1. tetragonal YAg3P (P4mm): TM unit cell volume 95.68 Å³, number of formula units Z 1
2. D03 Mg3La: vdW-DF unit cell volume (Z = 4) 433.3 Å³, volume per atom 27.08 Å³
3. monoclinic Sn3Ge (P2/c): DFT (r2SCAN) unit cell volume 792.0 Å³, number of atoms in the cell 24
4. trigonal CaBePH (P3m1): DFT (r2SCAN) unit cell volume 54.38 Å³, number of formula units Z 1, volume per atom 13.60 Å³
5. Sc2TeSe (P-6m2): PET-OMAD-S (machine-learned potential) unit cell volume 88.46 Å³, number of formula units Z 1, volume per atom 22.12 Å³
6. PrCo9Ge2 (I41/amd): DFT (PBE) unit cell volume 623.0 Å³, number of atoms in the cell 48
7. monoclinic Ta3Ir2Co6Al (Cm): DFT (r2SCAN) unit cell volume (24 atoms) 314.5 Å³
8. Hf6AuSn2 (P-62m): DFT (r2SCAN) unit cell volume 193.9 Å³, number of atoms in the cell 9, volume per atom 21.54 Å³